With DFT (r2SCAN), we obtain for InGeNbO6 [P42nm] (remark: signs depend on the cell's orientation) an ions' part of the Pockels coefficient (r33) of 4.27 pm/V, an ions' part of the Pockels coefficient (r51) of -0.63 pm/V and an ions' part of the Pockels coefficient (r13) of 0.41 pm/V. Calculations on Al8SiO14 [Pmc2_1] with DFT (r2SCAN) (remark: signs depend on the cell's orientation) yield an ions' part of the Pockels coefficient (r51) of -0.06 pm/V, an ions' part of the Pockels coefficient (r23) of 0.00 pm/V, an ions' part of the Pockels coefficient (r42) of 0.18 pm/V and an ions' part of the Pockels coefficient (r13) of 0.02 pm/V. Calculations on akermanite MgCa2Si2O7 with DFT (r2SCAN) (remark: signs depend on the cell's orientation) yield an ions' part of the Pockels coefficient (r41) of 0.09 pm/V and an ions' part of the Pockels coefficient (r63) of 0.06 pm/V. With DFT (r2SCAN), we obtain for GeO2 [Cc] (remark: signs depend on the cell's orientation) an ions' part of the Pockels coefficient (r11) of -0.75 pm/V, an ions' part of the Pockels coefficient (r53) of 0.29 pm/V, an ions' part of the Pockels coefficient (r21) of 0.07 pm/V, an ions' part of the Pockels coefficient (r31) of -0.07 pm/V, an ions' part of the Pockels coefficient (r23) of 0.28 pm/V and an ions' part of the Pockels coefficient (r42) of 0.03 pm/V.